{"compound": "Th2HfO6", "space_group": "Immm", "method": "r2SCAN+rVV10", "cell volume [Å³]": 238.1, "number of formula units Z": 2}
{"compound": "calcium scandium germanate", "space_group": "Ia-3d", "method": "r2SCAN", "cell volume [Å³]": 1958, "number of formula units Z": 8}
{"compound": "C16H8F6O6S2", "space_group": "P-1", "method": "r2SCAN+rVV10", "cell volume [Å³]": 413.8, "number of atoms in the cell": 38, "volume per atom [Å³]": 10.89}
{"compound": "beta-tin silicon", "method": "PET-OMat-S (machine-learned potential)", "cell volume (4 atoms) [Å³]": 61.22}
{"compound": "CuSe2", "space_group": "Pnnm", "method": "r2SCAN", "cell volume [Å³]": 117.4, "number of atoms in the cell": 6}
{"compound": "BeZnSe2", "space_group": "P-4m2", "method": "LDA", "cell volume (4 atoms) [Å³]": 76.07}
{"compound": "LuO2", "space_group": "Immm", "method": "WC", "cell volume (Z = 4) [Å³]": 150.7}
{"compound": "Sc4Pd2In5", "space_group": "P2/m", "method": "r2SCAN", "cell volume [Å³]": 234.7, "number of atoms in the cell": 11, "volume per atom [Å³]": 21.34}
{"compound": "yttrium monophosphide", "space_group": "Fm-3m", "method": "PBEsol", "cell volume (Z = 4) [Å³]": 175.7}
{"compound": "Sc4PAsSb2", "space_group": "P2/m", "method": "PBEsol", "cell volume [Å³]": 172.1, "number of formula units Z": 1}
{"compound": "Ga", "space_group": "Cmce", "method": "CHGNet 0.3.0 (machine-learned potential)", "remark": "doubtful: it relaxed to a cell whose proportions differ from the given one's by over 8%", "cell volume (8 atoms) [Å³]": 165.0}
{"compound": "CoAsO4", "space_group": "C2/m", "method": "LDA", "cell volume (Z = 2) [Å³]": 120.2}
{"compound": "Ni3SiH", "space_group": "Pm-3m", "method": "r2SCAN", "cell volume (5 atoms) [Å³]": 44.10, "volume per atom [Å³]": 8.820}
{"compound": "Y6SiTe7", "space_group": "P-1", "method": "r2SCAN+rVV10", "cell volume [Å³]": 452.9, "number of formula units Z": 1}
{"compound": "BaSrAl2Ga2O8", "space_group": "P-3", "method": "r2SCAN", "cell volume (14 atoms) [Å³]": 196.7}
{"compound": "ZrMn6Ga6", "space_group": "Amm2", "method": "r2SCAN", "cell volume [Å³]": 396.8, "number of formula units Z": 2}
{"compound": "KW3Se3", "space_group": "P63/m", "method": "r2SCAN+rVV10", "cell volume (Z = 2) [Å³]": 319.2}
{"compound": "LiMgBi", "space_group": "P4/nmm", "method": "r2SCAN", "cell volume [Å³]": 138.6, "number of atoms in the cell": 6}
{"compound": "NaLiBeI4", "space_group": "I-4", "method": "r2SCAN+rVV10", "cell volume [Å³]": 473.9, "number of formula units Z": 2}
{"compound": "CsInSnF6", "space_group": "P312", "method": "PBEsol+D3(BJ)", "remark": "doubtful: it relaxed to a cell whose proportions differ from the given one's by over 8%", "cell volume [Å³]": 182.3, "number of formula units Z": 1}
{"compound": "Ce2SnO", "space_group": "P4/nmm", "method": "SevenNet-0 (machine-learned potential)", "cell volume [Å³]": 194.0, "number of formula units Z": 2, "volume per atom [Å³]": 24.25}
{"compound": "Hf5Si3", "space_group": "P63/mcm", "method": "r2SCAN", "cell volume (16 atoms) [Å³]": 293.4, "volume per atom [Å³]": 18.34}
{"compound": "Au5Zn", "space_group": "P-62m", "method": "r2SCAN", "cell volume [Å³]": 103.4, "number of formula units Z": 1, "volume per atom [Å³]": 17.24}
{"compound": "Ga5AlN5As", "space_group": "P3m1", "method": "r2SCAN+rVV10", "cell volume [Å³]": 153.7, "number of formula units Z": 1, "volume per atom [Å³]": 12.81}